MACE-MPA-0 (machine-learned potential) run on C15 ZrFe2 in Fd-3m, no. 227 finished: unit-cell volume = 353.0 Å³, number of atoms in the cell = 24
DFT-r2SCAN run on La7PdTa7MoO32 in P1, no. 1 finished: unit cell volume (Z = 1) = 650.9 Å³, volume per atom = 13.56 Å³